Calculated properties

Within MACE-MPA-0 (machine-learned potential), AgCrS2 in C2/m (remark: doubtful) is found to have a volume of the unit cell (8 atoms) of 160.3 Å³.
NaHf$_{2}$Cl$_{6}$ in P$\bar{3}$1m was studied in DFT (r2SCAN), where its volume of the unit cell equals 217.6 Å³ and its number of atoms in the cell equals 9.
VPt2Al4 in R-3m was studied in SevenNet-l3i5 (machine-learned potential) (remark: not the ground state), where its volume of the unit cell (hexagonal axes) equals 325.4 Å³ and its number of atoms in the cell equals 21.
Within LAK, Cd4Te3S in P-43m is found to have a volume of the unit cell of 276.1 Å³ and a number of formula units Z of 1.
Within MACE-MPA-0+D3(BJ) (machine-learned potential), Ba$_{2}$OI$_{2}$ in Cmmm is found to have a volume of the unit cell (Z = 2) of 345.0 Å³.
Co2Pt2PdNi in C2/m was studied in SevenNet-0 (machine-learned potential), where its volume of the unit cell (12 atoms) equals 161.4 Å³.
Within hybrid DFT (HSE06), cubic cobalt(II) oxide in Fm$\bar{3}$m is found to have a volume of the unit cell (8 atoms) of 76.80 Å³.
C$_{17}$H$_{15}$BrN$_{2}$O$_{3}$ in P$\bar{1}$ was studied in r²SCAN+rVV10, where its volume of the unit cell equals 772.9 Å³, its number of formula units Z equals 2 and its volume per atom equals 10.17 Å³.
Within DFT-PBEsol, PbSi$_{7}$C$_{2}$ in Cm (remark: doubtful: it relaxed to a cell whose proportions differ from the given one's by over 8%) is found to have a volume of the unit cell of 345.3 Å³ and a number of formula units Z of 2.
Within DFT-PBEsol, RhCu$_{2}$Al$_{6}$ in C2/m is found to have a volume of the unit cell of 293.5 Å³ and a number of atoms in the cell of 18.
monoclinic MnSb$_{2}$S$_{4}$ in C2/m was studied in r²SCAN+rVV10, where its volume of the unit cell equals 657.4 Å³, its number of atoms in the cell equals 28 and its volume per atom equals 23.48 Å³.
Ta$_{3}$Cu$_{2}$AuZn$_{6}$ in Cmmm was studied in HSE12s+SOC, where its volume of the unit cell equals 363.0 Å³ and its number of atoms in the cell equals 24.
Within DFT (r2SCAN), Zr$_{14}$CoNi$_{2}$Cu$_{17}$ in P1 is found to have a volume of the unit cell (Z = 1) of 542.6 Å³ and a volume per atom of 15.96 Å³.
Within PET-OMat-S (machine-learned potential), Mn$_{3}$Fe$_{5}$ in R$\bar{3}$m (remark: not the ground state) is found to have a volume of the unit cell (hexagonal axes, Z = 3) of 260.5 Å³ and a volume per atom of 10.85 Å³.
Within DFT-PBEsol, LuYAg$_{6}$ in R$\bar{3}$m is found to have a volume of the unit cell (hexagonal axes, Z = 3) of 458.9 Å³ and a volume per atom of 19.12 Å³.
Sc$_{2}$CuSe in P4/nmm was studied in r²SCAN+rVV10, where its volume of the unit cell (Z = 2) equals 154.3 Å³.